[r2SCAN+rVV10] P-6c2 BaTiSi3O9(0001) on P63/mmc MoSe2(0001): work of interfacial separation = 0.337 J/m², minimum atom–atom distance between film and substrate = 3.10 Å, interface dipole Δ = 0.339 eV
[r2SCAN+rVV10] Fm-3m CaF2(110) on R-3m Bi2Te2S(0001), fit 2: work of interfacial separation = 0.263 J/m², minimum atom–atom distance between film and substrate = 3.29 Å, interface dipole Δ = 0.145 eV
[r2SCAN+rVV10] Ag(111) on Mo-ended Mo3Si(001) (A15 structure): work of separation (WoS) = 2.26 J/m², work of adhesion Wad (at most 2γ_metal) = 2.26 J/m², contact angle = 35 °, vertical distance across the interface = 2.01 Å
[r2SCAN+rVV10] Pnma PtSi(011) on R-3m RbSmSe2(0001), fit 2 (remark: this method failed a lab check: work of separation): work of interfacial separation = 0.396 J/m²
[r2SCAN+rVV10] Ca(100)/Fe3Al(100) interface: work of interfacial separation = 1.86 J/m², minimum atom–atom distance between film and substrate = 3.11 Å, work function of Ca minus that of Fe3Al = -1.23 eV
[r2SCAN+rVV10] SnO2(100)/SnSe2(0001) interface: work of interfacial separation = 0.34 J/m², minimum atom–atom distance between film and substrate = 2.98 Å, interface dipole Δ = 0.64 eV
[r2SCAN+rVV10] Ba3SnO(100)/Sb2Se3(100) interface, coincidence cell 3 (remark: this method failed a lab check: work of separation): work of interfacial separation = 1.56 J/m²
[r2SCAN+rVV10] Ir2Si(001)/WC(10-11) interface, coincidence cell 3: work of interfacial separation = 5.11 J/m², minimum atom–atom distance between film and substrate = 1.99 Å, work function of Ir2Si minus that of WC = 0.729 eV
[r2SCAN+rVV10] Pnma BaI2(001) on P63/mmc MoSe2(0001): work of interfacial separation = 0.248 J/m², minimum atom–atom distance between film and substrate = 3.47 Å, interface dipole Δ = 0.285 eV
[r2SCAN+rVV10] WS2(0001)/MgTiO3(01-12) interface, coincidence cell 2: work of interfacial separation = 0.425 J/m², minimum atom–atom distance between film and substrate = 2.89 Å, interface dipole Δ = -0.0449 eV
[r2SCAN+rVV10] F-43m SiC(111)B on R-3m Ba3Nb2O8(0001): work of interfacial separation = 1.96 J/m², minimum atom–atom distance between film and substrate = 1.64 Å
[r2SCAN+rVV10] Ni(001) on NbN(001) (rock salt structure): work of separation (WoS) = 3.01 J/m², work of adhesion Wad (at most 2γ_metal) = 3.01 J/m², contact angle = 88 °, vertical distance across the interface = 2.01 Å
[r2SCAN+rVV10] NbSe2(0001)/Ra(110) interface: work of interfacial separation = 1.79 J/m², minimum atom–atom distance between film and substrate = 3.06 Å, work function of NbSe2 minus that of Ra = 3.41 eV
[r2SCAN+rVV10] R-3c TeO3(01-12) on P42/mnm MnF2(100): work of interfacial separation = 1.46 J/m², minimum atom–atom distance between film and substrate = 1.93 Å, interface dipole Δ = 2.79 eV
[r2SCAN+rVV10] Cu3VSe4(110)/hexagonal MoS2(0001) interface: work of interfacial separation = 0.431 J/m², minimum atom–atom distance between film and substrate = 2.19 Å, interface dipole Δ = 0.127 eV
[r2SCAN+rVV10] V(111)/GeS(100) interface (remark: this method failed a lab check: work of separation): work of interfacial separation = 3.57 J/m²